Computed values

- Cs2 Ni2 Rh1 S4 in Fmmm: r²SCAN+rVV10 S 3p PDOS per atom integrated over occupied states 4.7, band center ε_3p − EF of occupied S states -4.03 eV
- La2Zn3Al in Imm2: r²SCAN Al 3p PDOS per atom integrated over occupied states 2.7, band center ε_3p − EF of occupied Al states -1.62 eV
- C2H18F6N8O2Si in P-1: r²SCAN+rVV10 Si 3p PDOS per atom integrated over occupied states 0.6, occupied Si 3p band centre relative to the VBM -6.13 eV, C 2p PDOS per atom integrated over occupied states 1.8, occupied C 2p band centre relative to the VBM -6.04 eV, O 2p PDOS per atom integrated over occupied states 5.0, occupied O 2p band centre relative to the VBM -3.63 eV
- RbVS2 in C2/c: r²SCAN+rVV10 Rb 4p PDOS per atom integrated over occupied states 6.0, occupied Rb 4p band centre relative to the VBM -11.70 eV, V 3d PDOS per atom integrated over occupied states 3.8, occupied V 3d band centre relative to the VBM -2.30 eV, S 3p PDOS per atom integrated over occupied states 4.8, occupied S 3p band centre relative to the VBM -3.53 eV
- cubic ZnIn2S4: r²SCAN Zn 3d PDOS per atom integrated over occupied states 10, occupied Zn 3d band centre relative to the VBM -6.14 eV, In 5s PDOS per atom integrated over occupied states 0.9, occupied In 5s band centre relative to the VBM -5.80 eV, In 5p PDOS per atom integrated over occupied states 1.5, S 3p PDOS per atom integrated over occupied states 4.8
- Ni4 Y1 Zn2 in I4/mmm: r²SCAN Y 4d PDOS per atom integrated over occupied states 2.5, band center ε_4d − EF of occupied Y states -2.80 eV, Ni 3d PDOS per atom integrated over occupied states 9.0, band center ε_3d − EF of occupied Ni states -1.62 eV, Zn 3d PDOS per atom integrated over occupied states 9.9, band center ε_3d − EF of occupied Zn states -7.30 eV
- Ni5Cr(PO4)6 in R3: r²SCAN+U O 2p PDOS per atom integrated over occupied states 5.0, occupied O 2p band centre relative to the VBM -3.21 eV
- Ge3 Ti5 in P63/mcm: r²SCAN Ti 3d PDOS per atom integrated over occupied states 2.9, band center ε_3d − EF of occupied Ti states -1.65 eV, Ge 4s PDOS per atom integrated over occupied states 1.4, band center ε_4s − EF of occupied Ge states -9.23 eV, Ge 4p PDOS per atom integrated over occupied states 3.2, band center ε_4p − EF of occupied Ge states -3.16 eV
- Ir1 Si1 V1 in Pnma: r²SCAN V 3d PDOS per atom integrated over occupied states 3.9, band center ε_3d − EF of occupied V states -1.79 eV, Ir 5d PDOS per atom integrated over occupied states 8.1, band center ε_5d − EF of occupied Ir states -3.91 eV, Si 3p PDOS per atom integrated over occupied states 3.0, band center ε_3p − EF of occupied Si states -4.57 eV
- NbRh2Pd2 in Cmcm: r²SCAN Nb 4d PDOS per atom integrated over occupied states 4.0, band center ε_4d − EF of occupied Nb states -3.14 eV, Rh 4d PDOS per atom integrated over occupied states 8.2, band center ε_4d − EF of occupied Rh states -2.88 eV, Pd 4d PDOS per atom integrated over occupied states 9.3, band center ε_4d − EF of occupied Pd states -3.03 eV
- Ce1 Cu1 Ga3 in I4mm: r²SCAN Ga 4s PDOS per atom integrated over occupied states 1.1, band center ε_4s − EF of occupied Ga states -6.47 eV, Ga 4p PDOS per atom integrated over occupied states 2.1, band center ε_4p − EF of occupied Ga states -3.15 eV
- AlCm3TiS7 in P63: r²SCAN Al 3p PDOS per atom integrated over occupied states 1.6, Cm 6d orbital occupancy per atom 1.8, Cm 5f orbital occupancy per atom 7.2, centroid of the occupied Cm 5f PDOS (VBM set to zero) -3.93 eV, Ti 3d PDOS per atom integrated over occupied states 2.8, occupied Ti 3d band centre relative to the VBM -2.11 eV